DFT results

With LDA, we obtain for TiSnSi2O8 [C2] (remark: doubtful: the cells may differ in a second way, such as a distortion that only some of them made, so their differences needn't come from the stated change) a unit cell volume (24 atoms) of 442.9 Å³. Calculations on Al2B3P4As [R3m] with MACE-MPA-0 (machine-learned potential) yield a unit cell volume (hexagonal axes) of 462.5 Å³ and a number of formula units Z of 3. With r2SCAN, we obtain for BaSr2BiF4 [P4/mmm] a unit cell volume of 179.5 Å³ and a number of atoms in the cell of 8. Calculations on CaSn2S3 (calcium tin sulfide) [I4/mmm] with PBEsol yield a unit cell volume of 280.1 Å³, a number of atoms in the cell of 12 and a volume per atom of 23.34 Å³.